Calculated properties

r2SCAN with HSE06 band edges predicts that P vacancy in BeCdGe2P4 (I-4) (remark: further charges may be stable) has a number of unpaired electrons (q = 0) of 1 and a number of unpaired electrons (q = -1) of 0.00. r2SCAN+rVV10 gives NaLiPuBr6 (P-31c) a theoretical VBM–CBM gap of 0.89 eV.